{"compound": "rhombohedral CrF3", "space_group": "No. 167", "method": "r2SCAN+U shifted to the HSE06 gap", "n_⊥c (λ = 589 nm)": 1.61, "refractive index n_c at 589 nm": 1.62, "measured": "refractive index 1.568 (at 589 nm, in the basal plane), refractive index 1.582 (at 589 nm, along c)"}
{"compound": "orthorhombic TlNiPdF5", "space_group": "No. 74", "method": "HSE06 hybrid DFT", "calculated min. direct gap [eV]": 2.43, "calculated band gap including spin-orbit coupling [eV]": 2.42}
{"compound": "hexagonal Zr4InGeC2", "space_group": "No. 187", "method": "r2SCAN meta-GGA", "electronic density of states at the Fermi level N(E_F) [per eV per atom]": 0.35}
{"compound": "Na2UO4", "space_group": "Cmmm", "method": "r2SCAN shifted to the HSE06 gap", "a-axis refractive index at 589 nm": 1.66, "n_b(589 nm)": 1.84, "refractive index n_c at 589 nm": 1.94}
{"compound": "orthorhombic HoPtSi", "space_group": "No. 62", "method": "r2SCAN meta-GGA", "resistivity ρ at 300 K [μΩ·cm]": 32.0}
{"compound": "tetragonal MgAl2Si2", "space_group": "No. 137", "method": "r2SCAN meta-GGA", "atomic volume [Å^3/atom]": 21.4}
{"compound": "tetragonal Y4Mg5Zr", "space_group": "No. 123", "method": "r2SCAN meta-GGA", "magnetic moment per atom [μB/atom]": 0.06}
{"compound": "amorphous La66Si22Hf12 oxide", "method": "r2SCAN+rVV10", "remark": "a learned potential made the glass", "dens. [g/cm3]": 5.959, "Young's modulus [GPa]": 83.174, "mean number of nearest neighbours around a cation": 6.128, "average bond length d_avg [Å]": 2.316, "formation energy E_f [eV atom⁻¹]": -3.606}
{"compound": "cubic C", "space_group": "No. 227", "system": "Be–N complex (Be_C–N_C)", "method": "r2SCAN meta-GGA", "minimum computed energy of the pair at 2.52 Å relative to the pair at its shortest separation (total charge -1) [eV]": 2.37, "minimum computed energy of the pair at 2.95 Å relative to the pair at its shortest separation (total charge -1) [eV]": 2.59, "minimum computed energy of the pair at 3.56 Å relative to the pair at its shortest separation (total charge -1) [eV]": 2.83}
{"compound": "monoclinic Pb2Ge3C", "space_group": "No. 8", "method": "r2SCAN+rVV10+SOC", "atomic volume [Å^3/atom]": 23.5}
{"compound": "rock-salt TiC", "space_group": "Fm-3m", "system": "+1% uniaxial strain along [110]", "method": "HSE06 hybrid DFT", "lowest zone-center optical phonon frequency (negative if imaginary) [cm⁻¹]": 511.5}
{"compound": "CuZnS2", "space_group": "P-4m2", "method": "r2SCAN meta-GGA", "atomic volume [Å^3/atom]": 18.4}
{"compound": "monoclinic Li2Cd3Br8", "space_group": "No. 12", "method": "HSE06 hybrid DFT", "calculated min. direct gap [eV]": 4.02, "calculated band gap including spin-orbit coupling [eV]": 3.86}
{"compound": "monoclinic Ba3RhAu", "space_group": "No. 11", "method": "r2SCAN meta-GGA", "remark": "metallic, and in good metals electrons carry most of the heat", "K/μ": 2.32, "compressional wave velocity [km/s]": 2.13, "sound velocity v_T (shear mode) [km/s]": 1.11, "average speed of sound [km/s]": 1.24, "Θ_D [K]": 111, "minimum lattice thermal conductivity [W m⁻¹ K⁻¹]": 0.22}
{"compound": "cubic Mg3NiO4", "space_group": "No. 221", "method": "r2SCAN+rVV10", "atomic volume [Å^3/atom]": 9.1}
{"compound": "rhombohedral PbAs2Te4", "space_group": "No. 166", "system": "cell parameters taken from GeAs2Te4", "method": "r2SCAN+rVV10", "mean nearest-neighbor separation [Å]": 2.898, "mean Pb-site bond distance (CN = 6) [Å]": 3.144}
{"compound": "tetragonal SrZrO3", "space_group": "No. 127", "method": "r2SCAN meta-GGA", "Fröhlich α (electrons)": 2.78, "electron polaron binding energy [meV]": 179, "hole polaron coupling constant (Froehlich alpha)": 4.52, "hole-polaron binding energy E_b [meV]": 299}
{"compound": "tetragonal YPdIn6", "space_group": "No. 123", "method": "r2SCAN meta-GGA", "real relative permittivity (n² − k²) at 633 nm": -7.6, "imaginary part of the relative permittivity at 633 nm": 35}
{"compound": "rhombohedral Ag6Ga", "space_group": "No. 148", "method": "r2SCAN meta-GGA", "reflectance (λ = 450 nm) [%]": 66, "reflectance (λ = 550 nm) [%]": 85, "reflectance (λ = 633 nm) [%]": 88, "reflectance (λ = 650 nm) [%]": 89}
{"compound": "orthorhombic SrSn2F11", "space_group": "No. 65", "method": "r2SCAN shifted to the HSE06 gap", "lowest photon energy with direct absorption coefficient α_dir ≥ 1 μm⁻¹ [eV]": 5.00, "calculated absorption onset relative to the band gap [eV]": 0.52, "lowest photon energy with direct absorption coefficient α_dir ≥ 10 μm⁻¹ [eV]": 6.50, "direct optical absorption coefficient α at λ = 589 nm [per μm]": 0.00, "ideal PCE at 0.5 μm absorber thickness (direct transitions only) [%]": 0.0}
{"compound": "Ag2CdSiTe2Se2", "space_group": "Fmm2", "method": "r2SCAN+rVV10", "stiffness coefficient c11 [GPa]": 70.3, "stiffness coefficient c12 [GPa]": 34.5, "stiffness coefficient c13 [GPa]": 44.2, "stiffness coefficient c22 [GPa]": 80.9, "stiffness coefficient c23 [GPa]": 46.0, "stiffness coefficient c33 [GPa]": 62.7}
{"compound": "YCu2–ZnO (000-1) interface", "method": "r2SCAN with HSE06 band edges", "remark": "this method failed its lab check", "Schottky barrier to the conduction band [eV]": -0.40, "Schottky barrier to the valence band [eV]": 2.90}
{"compound": "rhombohedral BaPtF", "space_group": "No. 166", "method": "r2SCAN meta-GGA", "K/μ": 2.63, "compressional wave velocity [km/s]": 3.70, "sound velocity v_T (shear mode) [km/s]": 1.86, "average speed of sound [km/s]": 2.08, "Θ_D [K]": 218, "minimum lattice thermal conductivity [W m⁻¹ K⁻¹]": 0.51}
{"compound": "triclinic Li5Ca9(BO3)7F2", "space_group": "No. 1", "method": "r2SCAN meta-GGA", "bulk modulus B [GPa]": 89}